DFT results

crystal	space group	functional	remark	result
Zn$_{2}$GaO$_{2}$N	P6$_{3}$mc, No. 186	HSE06 hybrid DFT	-	volume of the conventional unit cell 140.6 Å³; number of formula units Z 2
Nb$_{2}$GeSi$_{2}$As	P4mm, No. 99	DFT (PBEsol)	-	volume of the conventional unit cell 95.16 Å³; number of atoms in the cell 6
CaMnCoC$_{2}$	I-4m2, No. 119	r2SCAN meta-GGA	-	volume of the conventional unit cell 119.6 Å³; number of atoms in the cell 10; volume per atom 11.96 Å³
BaMnGe	P4/nmm, No. 129	DFT (PBE)	-	volume of the conventional unit cell 178.3 Å³; number of atoms in the cell 6
Zr$_{3}$Zn	P4/mmm, No. 123	DFT (PBEsol)	-	volume of the conventional unit cell (4 atoms) 81.00 Å³
Sn$_{2}$O$_{3}$	P2$_{1}$/c, No. 14	r2SCAN+rVV10	-	volume of the conventional unit cell (Z = 4) 297.4 Å³
SrZnO2	Cmcm	vdW-DF3-opt1	-	volume of the conventional unit cell 217.9 Å³; number of atoms in the cell 16; volume per atom 13.62 Å³
TiPt$_{2}$SSe$_{5}$	P3m1, No. 156	vdW-DF3-opt1	-	volume of the conventional unit cell 184.5 Å³; number of atoms in the cell 9; volume per atom 20.50 Å³
Ba$_{3}$SeO$_{6}$	R-3, No. 148	HSEsol	-	volume of the conventional unit cell (hexagonal axes, 30 atoms) 457.2 Å³; volume per atom 15.24 Å³
Mg$_{5}$Ni	P4/mmm, No. 123	PET-OMat-S (machine-learned potential)	-	volume of the conventional unit cell (Z = 1) 117.5 Å³; volume per atom 19.59 Å³
AlNb$_{2}$Mo	Fm-3m, No. 225	DFT-LDA	-	volume of the conventional unit cell 257.4 Å³; number of formula units Z 4
SrYAgS$_{3}$	C2/m, No. 12	r2SCAN meta-GGA	-	volume of the conventional unit cell 559.2 Å³; number of atoms in the cell 24; volume per atom 23.30 Å³
Li$_{2}$AgAsSe$_{3}$S	Cm, No. 8	PET-MAD-S 1.6 (machine-learned potential)	-	volume of the conventional unit cell 372.1 Å³; number of formula units Z 2
Mn$_{3}$Ni$_{2}$	P4/mmm, No. 123	PET-OMat-S (machine-learned potential)	-	volume of the conventional unit cell (10 atoms) 123.3 Å³
C$_{5}$H$_{12}$Te$_{4}$	I-4, No. 82	r2SCAN+rVV10	-	volume of the conventional unit cell 609.2 Å³; number of atoms in the cell 42; volume per atom 14.50 Å³
Pt5InSi	P4/mmm	r2SCAN meta-GGA	-	volume of the conventional unit cell (7 atoms) 111.2 Å³
Ta	Im-3m, No. 229	r2SCAN meta-GGA	-	volume of the conventional unit cell (2 atoms) 36.17 Å³
Lu$_{4}$YNiCu$_{2}$	P4/mmm, No. 123	r2SCAN meta-GGA	-	volume of the conventional unit cell (Z = 1) 173.4 Å³
V$_{4}$CrIrSi$_{2}$	Pm, No. 6	r2SCAN meta-GGA	-	volume of the conventional unit cell 101.0 Å³; number of atoms in the cell 8
beta-Cu$_{2}$HgI$_{4}$	-	r2SCAN+rVV10	-	volume of the conventional unit cell 449.7 Å³; number of atoms in the cell 14; volume per atom 32.12 Å³
AgSn$_{2}$	Fm-3m, No. 225	r2SCAN meta-GGA	-	volume of the conventional unit cell 305.2 Å³; number of atoms in the cell 12
ZnSiN$_{2}$	P3m1, No. 156	r2SCAN meta-GGA	-	volume of the conventional unit cell (Z = 1) 41.91 Å³
FeRuIr6	Cmmm	MACE-MPA-0 (machine-learned potential)	not the ground state	volume of the conventional unit cell (Z = 2) 226.7 Å³
Sc4ZnC2Pb	P-6m2	HSE06 hybrid DFT	-	volume of the conventional unit cell 145.3 Å³; number of atoms in the cell 8; volume per atom 18.16 Å³